## La2FePdO6 (C2/m)
r2SCAN+U results
iron site moment: 3.85 μB
palladium site moment: -0.40 μB

## MoEuF$_6$ (#148)
r2SCAN+U results
europium site moment: 6.10 μB
molybdenum site moment: 1.61 μB

## Bi$_2$RuSc$_3$Y$_3$ (#189)
r2SCAN+rVV10 results
yttrium site moment: 0.04 μB
ruthenium site moment: 0.09 μB

## PuNaKBr$_6$ (#163)
r2SCAN+rVV10 results
plutonium site moment: 4.01 μB
bromine site moment: -0.03 μB

## PuHgCl$_6$ (#12)
r2SCAN+rVV10 results
plutonium site moment: 3.86 μB

## Gd$_3$CeS$_4$ (#12)
r2SCAN results
cerium site moment: -1.01 μB

## NiCrV$_2$ (#123)
r2SCAN results
vanadium site moment: 1.10 μB
chromium site moment: -1.35 μB
nickel site moment: 0.52 μB

## PtIr$_2$Ni (#25)
r2SCAN results
nickel site moment: 0.53 μB
platinum site moment: 0.07 μB

## UAg$_2$TlCl$_8$ (#2)
r2SCAN+U results
uranium site moment: 1.14 μB

## Pu$_2$SrCs$_3$Br$_9$ (#164)
r2SCAN+rVV10 results
plutonium site moment: 5.49 μB

## monoclinic Ba2Mn(HPO4)2(H2PO4)2 (P2_1/c)
r2SCAN+U results
manganese site moment: 4.29 μB

## YVSbO6 (Cc)
r2SCAN+U results
vanadium site moment: 0.81 μB